Calculated properties

Li3H3N2 (Pm)
functional: r2SCAN
unit cell volume (8 atoms): 64.83 Å³

Ga5In2P2Sb5 (Cm)
functional: PBE+D4
unit cell volume: 775.6 Å³
number of atoms in the cell: 28

KFrI2 (R-3m)
functional: r2SCAN
unit cell volume (hexagonal axes): 635.2 Å³
number of formula units Z: 3

calcite-type vanadium(III) borate
functional: PBE
unit cell volume (hexagonal axes, 30 atoms): 273.2 Å³
volume per atom: 9.107 Å³

ScSi2NbO8 (I-4m2)
functional: MACE-MPA-0 (machine-learned potential)
unit cell volume (24 atoms): 260.1 Å³
volume per atom: 10.84 Å³

Zr2BaO5 (C2/m)
functional: rigid-ion Morse (force field)
unit cell volume (Z = 6): 736.7 Å³

ZnFe2Ti3 (P4/mmm)
functional: r2SCAN+rVV10
unit cell volume: 80.32 Å³
number of atoms in the cell: 6
volume per atom: 13.39 Å³

SnAg4Au (C2/m)
functional: r2SCAN
unit cell volume (12 atoms): 219.9 Å³
volume per atom: 18.32 Å³

Si (Ia-3)
functional: SCC-DFTB (tight binding)
unit cell volume: 296.2 Å³
number of atoms in the cell: 16
volume per atom: 18.52 Å³

bismuth orthosilicate (I-43d)
functional: r2SCAN0
unit cell volume: 1084 Å³
number of atoms in the cell: 76
volume per atom: 14.26 Å³

NiRb2Br5 (P4/mmm)
functional: r2SCAN+rVV10
unit cell volume (8 atoms): 261.2 Å³
volume per atom: 32.65 Å³

In4BP2As3 (R3m)
functional: PBEsol
unit cell volume (hexagonal axes): 725.0 Å³
number of atoms in the cell: 30
volume per atom: 24.17 Å³